First-principles data

compound	symmetry	case	method	remark	calculated energy gap [eV]	lab value
SrPd2Bi	Pmmn, No. 59	-	r2SCAN+rVV10	-	0.0	-
Ca2AgBiTe4	P2/m	-	sX-LDA	-	0.9	-
Hf2TiPd4As4	Pm, No. 6	-	HSE06 hybrid DFT	-	0.0	-
RbTa(PO4)2	P-3, No. 147	-	HSE06 hybrid DFT	-	5.4	-
FeTaTe5	Cmcm, No. 63	-	HSE06 hybrid DFT	-	0.0	-
RhSbSe	Pca21	-	HSE06 hybrid DFT	-	1.2	-
KAgReBr5Cl	P1, No. 1	-	r2SCANh	doubtful	2.2	-
K4LiPa3S8	R-3m, No. 166	-	HSE06 hybrid DFT	-	0.0	-
FeAsO3	Pnma, No. 62	-	HSE06 hybrid DFT	-	1.8	-
In2BiSbS6	Pmn21, No. 31	ε_biax = +1.5% in the (100) plane	PBEsol+D3(BJ)	-	1.5	-
Y3MgAl	Cmcm, No. 63	-	r2SCAN meta-GGA	-	0.0	-
B2Al4AsSb5	P3m1, No. 156	shear strain of +6.75% between the [0001] and [1-100] directions	DFT-LDA	-	0.0	-
TiSnPtS6	P3m1, No. 156	-	MS0	-	0.6	-
Ag3PoF	Pm-3m	-	GGA-PBEsol	-	0.0	-
In4Co	Ibam, No. 72	-	HSE06 hybrid DFT	-	0.0	-
Ca2AgN	R-3m	-	r2SCAN meta-GGA	-	0.0	-
Sc6Cu5Zn	Cmmm, No. 65	(010) surface, 6.8-Å-thick slab	HSE06 hybrid DFT	-	0.0	-
PbNb3S6	P63/mcm, No. 193	-	HSE06 hybrid DFT	-	0.0	-
Al2Si2Se7	C2, No. 5	-	DD-RSH-CAM with spin-orbit coupling	-	3.5	-
RbTl2TaI8	P2/m, No. 10	-	r2SCAN+rVV10	-	0.7	-
Na4Li2PSb	Amm2	-	optB88-vdW	-	0.7	-
Zr6C5	C2/m	-	r2SCAN meta-GGA	-	0.0	-
Rb2SnBr4	Cmmm	-	HSE06 hybrid DFT	-	3.4	-
Cs4SnPb3Br12	I4/m, No. 87	-	HSE06 hybrid DFT	-	2.1	-
Mg7Se5Te2	R3m, No. 160	-	HSE06 hybrid DFT	-	2.5	-
ordered ZnSe0.5S0.5	R3m, No. 160	-	HSE06 hybrid DFT	-	2.7	-
SbAsP6	R3, No. 146	-	DD-r2SCANH+SOC	-	1.2	-
NbMo2CN2	Amm2	-	SCAN	-	0.0	-
Sr2FeRhO6	R-3, No. 148	-	HSE06 hybrid DFT	-	0.1	-
β-MoB	Cmcm, No. 63	ε_biax = +1% in the (010) plane	OFR2	-	0.0	unstrained MoB (β, Cmcm): band gap 0 eV (metallic, no gap)
NiWO4	P-1	-	r2SCAN+U	-	2.8	NiWO4 (wolframite, P2/c): band gap 2.97 eV
Hf2IrSi2	P4/mbm, No. 127	shear strain of +4.5% between the [100] and [001] directions	HSE06 hybrid DFT	-	0.0	-